## Ca₂CuP₃Zn₂ (P6₃/mmc), n-type carriers
r2SCAN + SOC results
remark: The undoped crystal's own electrons and holes change the coefficient by 10 μV/K or more up to 10¹⁹ per cm³ at 600 K and up to 10²⁰ at 900 K, and the second set's often at heavier doping and lower temperature too. Those values, of which some even have their sign reversed, hang on the gap, and on giving electrons and holes the same relaxation time. r2SCAN usually makes a gap too narrow. HSE06 gives these bands a gap of 0.88 eV
S at carrier concentration 1e+19 cm⁻³ and T = 900 K: -128 μV/K
S at carrier concentration 1e+20 cm⁻³ and T = 900 K: -322 μV/K
S at carrier concentration 1e+21 cm⁻³ and T = 900 K: -158 μV/K

## Zr2Rh on Ge(111)
r²SCAN results
interfacial energy per unit area (γ_int): -0.49 J m-2

## wurtzite BrLi
HSE06 results
theoretical bandgap: 6.21 eV
observed: BrLi (rock salt, Fm-3m): band gap 7.6 eV (mostly low-temperature values)

## Ga₂LaNi₃ (P6/mmm)
r²SCAN results
C11: 182 GPa
C12: 84.5 GPa
C13: 95.3 GPa
C33: 215 GPa
C44: 45.8 GPa

## amorphous TaO (atomic ratio Ta:O = 28.6:71.4), Bi dopant on a Ta site (BiTa), site-averaged, EF at the VBM, relative to rhombohedral Bi and bcc Ta
r²SCAN results
remark: the same calculation in HSE06 failed its lab check; a learned potential made the glass
formation energy in charge state +1: 7.48 eV
formation energy in charge state 0: 8.26 eV
formation energy in charge state -1: 9.59 eV
formation energy in charge state -2: 10.26 eV
formation energy in charge state -3: 14.24 eV

## CdHg₃S₄ (I4̄2m), Hg interstitial (Hgᵢ), in the growth limit that most favours this defect
r2SCAN+rVV10 with HSE06 band edges results
remark: further charges may be stable
energy of defect formation with the Fermi level at the gap centre: 0.64 eV

## ScTeSe (Cmcm), P substituting for Te, 8.33% P
r²SCAN results
average DOS within approximately ±0.4 eV of the Fermi level: 0.202 states/eV per atom

## Al₂Au₂CuTi₂Zn (P4̄m2)
r²SCAN results
average DOS within approximately ±0.2 eV of the Fermi level: 0.552 states/eV per atom

## KPbTbCl6 (P-31c)
r2SCAN+rVV10 results
conduction-band density-of-states effective mass: 2.8 m_e
electron effective density of states (Nc) at 300 K: 1.1e+20 cm^-3
ΔE to next CB: 0.00 eV
effective mass of a hole (m*h): 13 m_e
valence-band density-of-states effective mass: 16 m_e
hole effective density of states (Nv) at 300 K: 1.6e+21 cm^-3

## CeRb₂S₄Sn (P2/m)
r2SCAN+rVV10 results
band center ε_5s − E_VBM of occupied Sn states: -5.07 eV
per-atom electron population of the occupied Sn(5p) states: 1.6
per-atom electron population of the occupied S(3p) states: 4.8
band center ε_3p − E_VBM of occupied S states: -2.45 eV

## In₈Sn (I4/mmm)
r²SCAN results
Vzz(Sn): 6.10 ×10²¹ V/m²
Sn quadrupolar asymmetry parameter ηQ: 0.00

## CaIr₂O₅ (Pnnm), compare: mixture
LDA results
volume V calculated within the local density approximation (LDA): 10.98 Å³/atom
LDA formation energy: -1.689 eV atom⁻¹
LDA max. site moment: 0.00 μ_B

## Ta2VSi2 (P4/mbm)
PBEsol results
lowest zone-centre optic mode frequency (negative when imaginary): 81.03 1/cm
phonon contribution to the basal-plane electrical resistivity at 300 K: 43.17 μΩ·cm
e-ph resistivity at 300 K (I ∥ c): 89.18 μΩ·cm
λep: 0.538
electron mean free path (EMFP) at 300 K: 3.036 nm

## O₈Ti₃Zn₂ (P6₃mc)
r²SCAN results
remark: signs depend on the cell's orientation
second-order non-linear optical coefficient d33: 4.38 pm/V
second-order non-linear optical coefficient d31: -2.26 pm/V

## CrF₇V (Cm)
r2SCAN+U+rVV10 results
remark: the magnetic order is undecided
maximum magnetic moment on an individual atom: 2.37 μ_B
saturation magnetization: 0.22 T
absolute DOS spin polarization at EF: 100 %
E(lowest non-FM order) − E(FM): -6 meV per magnetic atom

## HfO₃ (Cmcm), biaxial ε∥ = +0.5%, (010) plane
optB88-vdW results
remark: doubtful
harmonic average of the effective mass of holes over crystal directions: 3.211 m_e

## B₆Co₂NiY₂ (Cmmm)
r²SCAN results
CIELAB lightness: 79
CIELAB red-green coordinate a*: 3
b* coordinate in CIELAB colour space: 5
C* value in CIELAB color space: 5

## Au₂IrSn₆ (Immm)
r²SCAN results
imaginary part of the dielectric constant due to interband transitions at 0.5 eV: 63
imaginary part of the dielectric constant due to interband transitions at 0.75 eV: 43
imaginary part of the dielectric constant due to interband transitions at 1 eV: 35
imaginary part of the dielectric constant due to interband transitions at 1.25 eV: 29
imaginary part of the dielectric constant due to interband transitions at 1.5 eV: 32
imaginary part of the dielectric constant due to interband transitions at 2 eV: 25

## Fe₂O₉RuSr₃ (P3̄m1)
HSE06 results
theoretical Eg (one spin channel): 2.80 eV

## Ba₂Bi₃Sb₂ (C2/m)
r2SCAN+rVV10 results
average atomic basin volume of barium from Bader analysis: 30.2 Å³
average atomic basin volume of bismuth from Bader analysis: 37.7 Å³
average atomic basin volume of antimony from Bader analysis: 39.6 Å³

## AuGa₃Sc₂ (P3m1)
MACE-MPA-0 (machine-learned potential) results
bulk modulus B: 81 GPa

## In₃Zn (R3̄m)
r²SCAN results
Zn–In nearest-neighbor distance: 2.83 angstrom
closest In–In contact distance: 3.13 angstrom

## Rh₆Sc₅Zr (Cmmm)
r²SCAN results
imaginary part of the dielectric constant due to interband transitions at 0.5 eV: 56
imaginary part of the dielectric constant due to interband transitions at 0.75 eV: 36
imaginary part of the dielectric constant due to interband transitions at 1 eV: 30
imaginary part of the dielectric constant due to interband transitions at 1.25 eV: 23
imaginary part of the dielectric constant due to interband transitions at 1.5 eV: 17
imaginary part of the dielectric constant due to interband transitions at 2 eV: 11

## GeMnNi₅ (P4/mmm)
r²SCAN results
Vzz(Mn): -0.97 ×10²¹ V/m²
Mn quadrupolar asymmetry parameter ηQ: 0.00
magnitude of CQ(Mn): 7.73 MHz
highest Mn NQR frequency: 2.32 MHz
Vzz(Ge): -0.32 ×10²¹ V/m²
Ge quadrupolar asymmetry parameter ηQ: 0.00

## O₄PtZr (I4₁md)
MACE-MPA-0 (machine-learned potential) results
volume: 12.3 Å³/atom

## Ca2Mg25Sc18Ru9 (Pm), far pair
PBEsol results
average DOS within approximately ±0.4 eV of the Fermi level: 0.478 states/eV per atom
energy of the pair relative to the two isolated defects: 0.198 eV

## FeMg₅Rh₆ (Immm)
r²SCAN results
net magnetization: 0.00 μB/atom

## Cu₂Ga₈Ni (C2/m)
r²SCAN results
CIELAB lightness: 90
CIELAB red-green coordinate a*: -1
b* coordinate in CIELAB colour space: 2
C* value in CIELAB color space: 2

## SeZn (P6₃mc)
r²SCAN results
maximum thickness-shear electromechanical coupling coefficient k²: 0.0 %
thin-film piezo coefficient e31f (max.): 0.02 C/m²
highest piezoelectric harvester figure of merit: 0.01 GPa

## AgAl₆Pd₅ (P2/m)
r²SCAN results
bulk modulus B: 160 GPa

## Zr2Ru3Sb2 (R3m), electrons
HSE06 + SOC results
S at carrier concentration 1e+18 cm⁻³ and T = 300 K: -792 μV/K
S at carrier concentration 1e+19 cm⁻³ and T = 300 K: -593 μV/K
S at carrier concentration 1e+20 cm⁻³ and T = 300 K: -396 μV/K
S at carrier concentration 1e+21 cm⁻³ and T = 300 K: -205 μV/K

## Ca2Pd3Ga4Sn (P-4m2)
r²SCAN results
wavelength of the dip in reflectivity: 400 nm
reflectivity at the dip: 44 %